Calculated properties

CsRbLi2Hg2Te4 (Cmm2); PBEsol; longitudinal speed of sound in a polycrystal 2.113 km/s; transverse speed of sound in a polycrystal 1.118 km/s; elastic Debye temperature 114.7 K
Sr6Ge5N2 (Pmmn); r2SCAN+rVV10; spin polarisation of the current, negative for the minority spin 0.00 %; root-mean-square Fermi velocity 5.50 10⁵ m/s; lowest plasma frequency of any direction 0.33 eV; resistivity times mean free path 76.2 10⁻¹⁶ Ω m²; resistivity times mean free path, along the best axis 27.0 10⁻¹⁶ Ω m²; highest plasma frequency 3.18 eV
BaCdPF (P4/nmm), light: 620, lifetime: 1, gap: HSE06, bands: semilocal; HSE06, with r2SCAN's spin-orbit correction; calculated band gap in the cell 1.85 eV
MgSe (R3m); HSE06; calculated band gap 3.7 eV [experiment: MgSe (zincblende, F-43m): band gap 4.0 eV]
InNbO3 (R-3); r2SCAN+rVV10; vibrational free energy (50 K) 58 meV/atom; vibrational free energy (100 K) 54 meV/atom; vibrational free energy (200 K) 39 meV/atom; vibrational free energy (298 K) 16 meV/atom; vibrational free energy (600 K) -91 meV/atom; vibrational free energy (1000 K) -289 meV/atom
AgNi2AlO4 (I-42m), on the lattice of AgZn2AlO4; PBEsol; lowest optical phonon at the zone centre (negative if imaginary) 64.23 cm⁻¹
LiTlBiCl5 (C2/c); r2SCAN+rVV10; calculated band gap 3.6 eV
Ba2CdZnSb2F2 (P-4m2); r2SCAN+rVV10; states at Fermi level with spin-orbit coupling 0.013 per eV per atom
Ca3AgAl3Ge2(0001) slab (P-62m), Ca3Ag termination above Al3Ge2 and, on the other side, Al3Ge2 termination above Ca3Ag; r2SCAN; mean surface energy 1.43 J/m²; mean tensile surface stress averaged over directions 1.0 N/m
KLiPuCl5 (C2/c); r2SCAN+U; volume 30 Å³/atom
Ga3AlN2As2 (P3m1); r2SCAN; density of states within about 0.2 eV of the Fermi level 0.067 states/eV per atom
Ge3Si2 (I4_1/amd), neutral germanium vacancy (next to 4 Ge), silicon-rich, 30 atoms/cell; HSE06 (remark: doubtful: it includes the strain energy of another functional's geometry); formation energy 3.4 eV
LaHg2(21-30) slab (P6_3/mmc); r2SCAN; surface energy 0.8 J/m2
Rh2TeO6 (P4_2/mnm), p-type conduction; HSE06 + spin-orbit coupling; Seebeck coefficient at 300 K (doping 1e+18 per cm³) 732 μV/K; Seebeck coefficient at 300 K (doping 1e+19 per cm³) 533 μV/K; Seebeck coefficient at 300 K (doping 1e+20 per cm³) 336 μV/K; Seebeck coefficient at 300 K (doping 1e+21 per cm³) 142 μV/K
Pnnm FeP2 (010)/Pm-3m Ca3SnO (110); r2SCAN+rVV10; work of separation 1.34 J/m²; shortest distance across 2.67 Å; interface dipole 3.16 eV
NaCu2SnF8 (Cmmm); HSE06; calculated least direct gap 0.36 eV
Sc3Ge2 (P4/mbm); r2SCAN; field gradient Vzz (Ge) 9.66 ×10²¹ V/m²; field gradient's asymmetry (Ge) 0.25; quadrupole coupling size (Ge) 45.8 MHz; highest NQR line (Ge) 7.60 MHz
MgCdGe2As4 (I-4), under an applied pressure of 2 GPa; PBEsol; volume 24 Å³/atom
LiTlNd2Mo4O16 (C2/c), magnesium dopant on a neodymium site; HSE06 (remark: further charges may be stable; 4f levels left out); transition level above valence band (0/-1) 0.62 eV; transition level below conduction band (0/-1) 3.19 eV
TiPdCu (I4mm); r2SCAN; density of states within about 0.2 eV of the Fermi level 0.521 states/eV per atom; mean Fermi velocity 3.326 10⁵ m/s; Drude plasma energy (mean over directions) 3.688 eV; Drude plasma energy (in the basal plane) 3.917 eV; Drude plasma energy (along c) 3.181 eV; resistivity times mean free path, ρλ (mean over directions) 14.81 10⁻¹⁶ Ω m²
Mn3GeC (I4/mcm); r2SCAN; nearest neighbours (Mn–C) 1.95 Å; nearest neighbours (Mn–Ge) 2.45 Å
Pnma LaCrO3 (001)/R-3c LaAlO3 (10-14); r2SCAN+rVV10; work of separation 3.87 J/m²; shortest distance across 1.89 Å; interface dipole -0.122 eV
La4CN (P2/m); r2SCAN+rVV10; electrons per atom (filled shells, N 2p) 3.8; band centre from the Fermi level (filled shells, N 2p) -3.32 eV
Cs2CrO4 (Pnma); HSEsol; formation energy -1.9 eV/atom [experiment: formation enthalpy -341.57 kcal/mol (298 K)]